First-principles data

[PET-MAD-S 1.6 (machine-learned potential)] BeSnGe2As4 (space group #121): cell volume (16 atoms) = 383.0 Å³
[PET-OMat-S (machine-learned potential)] W3Ta (space group R-3m): unit cell volume (hexagonal axes) = 199.0 Å³, number of formula units Z = 3
[DFT (PBEsol)] Cs3RbH4 (space group #221): cell volume = 237.9 Å³, number of formula units Z = 1
[DFT (PBEsol)] ordered In0.25Al0.75Sb0.5As0.5 (space group #8): unit cell volume = 434.1 Å³, number of atoms in the cell = 16, volume per atom = 27.13 Å³
[hybrid DFT (HSE06)] BaMgGa3 (space group F222): volume of the conventional unit cell = 478.1 Å³, number of atoms in the cell = 20
[PET-OMat-S (machine-learned potential)] HfZrTi2V2Ru2 (space group #115): cell volume V = 132.7 Å³, number of formula units Z = 1, volume per atom = 16.59 Å³
[PET-OMAD-S+D3(BJ) (machine-learned potential)] C12H18Cd2Cl4N6Se2 (space group #2): unit cell volume = 509.8 Å³, number of atoms in the cell = 44
[DFT (PBEsol)] CuAg7O4 (space group #166): unit cell volume (hexagonal axes) = 597.0 Å³, number of formula units Z = 3
[PBEsol+D3(BJ)] AuCuSn (space group #139): volume of the conventional unit cell = 203.8 Å³, number of atoms in the cell = 12, volume per atom = 16.98 Å³
[DFT (r2SCAN)] TmAu2 (space group #139): unit-cell volume (6 atoms) = 120.0 Å³
[DFT (LDA)] zinc-blende Sn0.5Ge0.5: unit cell volume (8 atoms) = 221.2 Å³
[PET-OMat-S (machine-learned potential)] TiWTaC3 (space group C2): unit-cell volume (12 atoms) = 127.7 Å³